Calculated properties

compound  symmetry  method  remark  result
PbMnSBr2  Cmcm  r2SCAN+U+rVV10  -  net magnetic moment per f.u. 0.00 μ_B
rhombohedral Mn₄Sr₃BaO₁₂  R3̄m, no. 166  r2SCAN+U  -  total magnetization 0.00 μB per formula unit
rhombohedral VTi₂CoO₆  R3, no. 146  PBE+U  -  net moment per formula unit 0.00 μB
monoclinic MoO2  P21/c  DFT-r2SCAN  -  net moment 0.00 μB/formula unit
tetragonal HoAs₂O₄Cl  P4/mmm, no. 123  DFT-PBEsol  another spin order may be lower  total magnetic moment 4.02 μB per formula unit
monoclinic Hf₂Te  C2/m, no. 12  r2SCAN+rVV10  -  net moment per formula unit 0.00 μB
hexagonal AlPtSc  P6₃/mmc, no. 194  DFT-r2SCAN  -  total magnetic moment 0.00 μB per formula unit
monoclinic VTiO₄  C2/m, no. 12  DFT-r2SCAN  the magnetic order is undecided  magnetic moment 1.00 μB/formula unit